Simulation summary

formula & symmetry & method & result \\
\hline
hexagonal Al$_3$Ge$_2$PdY$_3$ & P-62m & r2SCAN & worst-axis resistivity scaling figure of merit ρ$_0$ × λ 32.7 ×10⁻¹⁶ Ω m² \\
rhombohedral AcCa$_2$S$_6$U & R3 & r²SCAN+rVV10 & electron effective mass 13.00 m₀ \\